Computed values

- monoclinic MgHgTeSe in Pm: PBEsol cell volume 245.0 Å³, number of atoms in the cell 8
- rhombohedral NaGdO2 in R-3m: r²SCAN unit cell volume (hexagonal axes, 12 atoms) 171.3 Å³